{"formula": "V6NiP", "sg": "Pm-3", "xc": "DFT-PBEsol", "remark": "another spin order may be lower", "magnetic moment [μB per formula unit]": 1.07}
{"formula": "NaSc36As32Te8", "sg": "R-3m", "xc": "r²SCAN+rVV10", "magnetic moment [μB per formula unit]": 0.00}
{"formula": "Co7GeSi6", "sg": "P4/mmm", "xc": "vdW-DF2", "remark": "another spin order may be lower", "magnetic moment [μB per formula unit]": 3.43}
{"formula": "HfTaMoO6", "sg": "P-31c", "xc": "r²SCAN+U", "magnetic moment [μB per formula unit]": 0.00}
{"formula": "Fe2Co2Ni", "sg": "I4/mmm", "xc": "DFT (r2SCAN)", "magnetic moment [μB per formula unit]": 10.49}
{"formula": "V3NF3", "sg": "P-4m2", "xc": "r²SCAN+U", "magnetic moment [μB per formula unit]": 0.00}
{"formula": "MgLaTiO4", "sg": "I4mm", "xc": "TPSS", "remark": "another spin order may be lower", "magnetic moment [μB per formula unit]": 1.00}
{"formula": "Sr3Cr2MoO9", "sg": "P-3m1", "xc": "r²SCAN+U", "magnetic moment [μB per formula unit]": 0.00}
{"formula": "Cu2AtI", "sg": "I-42d", "xc": "DFT (r2SCAN)", "magnetic moment [μB per formula unit]": 0.00}
{"formula": "CdCO3·H2O", "sg": "C2/c", "xc": "r²SCAN+rVV10", "magnetic moment [μB per formula unit]": 0.00}
{"formula": "NiAsSe", "sg": "P213", "xc": "r²SCAN+rVV10", "magnetic moment [μB per formula unit]": 0.00}
{"formula": "MoRuIrO6", "sg": "P3m1", "xc": "DFT-PBEsol", "remark": "another spin order may be lower", "magnetic moment [μB per formula unit]": 1.85}